Q: What does r²SCAN and r²SCAN+rVV10 give for InSbSe3 [Pnma]?
A: The highest longitudinal-optic (LO) polar mode frequency is 223 cm^-1.

Task: estimate the r²SCAN+rVV10 result for Y3Bi2As [P-3m1].
Answer: ε″ (interband, 0.5 eV) 5.1, ε″ (interband, 0.75 eV) 5.3, ε″ (interband, 1 eV) 10, ε″ (interband, 1.25 eV) 13, ε″ (interband, 1.5 eV) 11 and ε″ (interband, 2 eV) 13

Task: estimate the r2SCAN result for Mg5ZnO6 [C2/m].
Answer: bulk modulus K 171 GPa

Task: estimate the HSE06 + SOC result for electrons in Ag2CdSnS4 [Pm].
Answer: maximum PF/τ at 300 K 1.5 ×10¹⁰ W/(m K² s), maximum PF/τ at 600 K 6.0 ×10¹⁰ W/(m K² s) and maximum PF/τ at 900 K 12 ×10¹⁰ W/(m K² s)

Q: What does rev-vdW-DF2 give for LaRh2B2O [I4/mmm] (applied [110]–[001] shear of +1.5%)?
A: The N(E) within ~0.2 eV of EF is 0.346 states/eV per atom, the elastic strain energy is 0.835 meV per atom and the shear stress component is 1.385 GPa.

Q: What does r2SCAN give for Cr2CoIr [I4/mmm]?
A: The ratio of absorption cross-section to particle volume for a small sphere suspended in water at wavelengths of 400 to 700 nm is 8.9 μm²/μm³ and the ratio of absorption cross-section to particle volume for a small sphere suspended in water at wavelengths of 700 to 1350 nm is 3.9 μm²/μm³.

Q: What does r²SCAN + SOC give for electron transport in stannite copper zinc silicon selenide (remark: The undoped crystal's own electrons and holes change the coefficient by 10 μV/K or more up to 10¹⁸ per cm³ at 900 K, and the second set's often at heavier doping and lower temperature too. Those values hang on the gap, and on giving electrons and holes the same relaxation time. r2SCAN usually makes a gap too narrow. HSE06 gives these bands a gap of 1.50 eV)?
A: The maximum PF/τ at 300 K is 3.6 ×10¹⁰ W/(m K² s), the maximum PF/τ at 600 K is 13 ×10¹⁰ W/(m K² s) and the maximum PF/τ at 900 K is 27 ×10¹⁰ W/(m K² s).

Task: estimate the r²SCAN+rVV10 result for C13H17N3O (amidopyrine) [Cc].
Answer: convex hull distance ΔE_hull 228 meV per atom, cohesion energy 4.68 eV atom⁻¹ and mass density 1.34 g/cc

Q: What does r2SCAN give for CuRuTaO6 [P42nm]?
A: The electron effective mass for density of states calculations is 11 m₀, the Nc at 300 K is 9.8e+20 cm^-3, the E(next same-spin CB) − E(lowest CB) is 0.00 eV, the hole effective mass mh* is 1.5 m₀, the valence band DOS mass is 3.7 m₀ and the valence band effective density of states Nv at 300 K is 1.8e+20 cm^-3.

Q: What does HSE06 give for InGa4Bi [P6/mmm]?
A: The calculated E_gap is 0.00 eV.

Q: What does SCAN give for Nb3IrPt2 [P4/mmm] (remark: doubtful: it includes the strain energy of another functional's geometry)?
A: The enthalpy of formation is -0.82 eV atom⁻¹.

Task: estimate the r2SCAN result for BaMo6S8 [R-3].
Answer: zz component of the Ba electric-field-gradient tensor in its principal axis system -9.80 ×10²¹ V/m², quadrupole asymmetry parameter for barium 0.00, Ba NQCC (absolute value) 55.9 MHz, maximum barium nuclear quadrupole resonance (NQR) frequency 28.0 MHz, zz component of the Mo electric-field-gradient tensor in its principal axis system -2.47 ×10²¹ V/m² and quadrupole asymmetry parameter for molybdenum 0.41

Q: What does r²SCAN+rVV10 give for P4/mbm Nb3Si2(110) on Pbcn Mo2C(010)?
A: The W_sep is 4.93 J m-2, the closest atomic contact across the interface is 1.96 angstrom and the contact potential difference Φ(Nb3Si2) − Φ(Mo2C) is 0.22 eV.

Task: estimate the HSE06 result for CdO (cadmium monoxide) [I4/m] (+1.2% axial strain in the [100] direction).
Answer: lowest zone-centre optic mode frequency (negative when imaginary) 43.06 cm^-1

Q: What does r²SCAN+rVV10 give for Bi3AsSe2 [C2/c]?
A: The unscreened Drude ħω_p is 6.57 eV, the minimum Drude plasma frequency over polarization directions is 4.98 eV, the lowest plasmon excitation energy is 6.42 eV, the plasmonic FOM (−Re ε/Im ε) at 633 nm is 0.48, the opaque-surface solar absorptance α_sol is 24 % and the fraction of daylight transmitted by a 10-nm-thick film is 11 %.

Task: estimate the r2SCAN result for BaCaMg2Ag4 [R-3m].
Answer: shortest Mg–Ag bond length 2.80 angstrom, shortest Ca–Ag bond length 2.97 angstrom and shortest Ba–Ag bond length 3.40 angstrom